Formula	Space group	Theory	Result
Ta10Ge3Si3	Fmm2	PET-OMat-S (machine-learned potential)	cell volume 1053 Å³; number of atoms in the cell 64
InAl3P2Sb2	P-4m2	AM05	cell volume 207.9 Å³; number of formula units Z 1